Q: What does r²SCAN+rVV10 with HSE06 band edges give for a GaAsO₄(01-12) [P3₁21]/GeO₂(10-11) [P3₁21] junction?
A: The VBM of the film relative to the substrate is 0.09 eV and the CBM of the film relative to the substrate is -0.03 eV.